## rhombohedral Ca7Pb2Ge7F48 (R3)
DFT (r2SCAN) results
electron self-trapping energy: 1.88 eV
depth of the self-trapped electron's level: 3.60 eV

## orthorhombic IrVO4 (Cmcm)
DFT (r2SCAN) results
remark: no self-trapped carrier was found
electron self-trapping energy: 0.00 eV